| Crystal | Symmetry | Theory | Conventional cell volume [Å³] | Number of formula units Z | Volume per atom [Å³] |
|---|---|---|---|---|---|
| Sc4FeCo | I422 | HSE06 | 221.9 | 2 | 18.49 |